First-principles data

When the Ta-Mo-Ir compound Ta₆MoIr (I4/mmm) is calculated with DFT (r2SCAN), the L* value is 79, the color coordinate a* is 1, the yellowness (b*) is 2 and the CIELAB chroma is 2.